Simulation summary

We ran PET-OMat-S (machine-learned potential) on Co4Ni2Pt3 [C2/m] and found that its bulk modulus is 208 GPa.